First-principles data

crystal, space group, functional, mean distance from the Sb site to its 2 nearest neighbours [Å]
S2SbSc, "C2/c, No. 15", DFT (r2SCAN), 2.704